Task: estimate the BEEF-vdW result for vanadium(IV) selenide (VSe<sub>2</sub>) (space group P6<sub>3</sub>mc).
Answer: unit-cell volume 132.4 Å³, number of atoms in the cell 6 and volume per atom 22.06 Å³